HSE06 run on CsK2OsO4 in I-4m2, (100) surface, 16.0 Å film finished: E_vac − E_CBM = 3.2 eV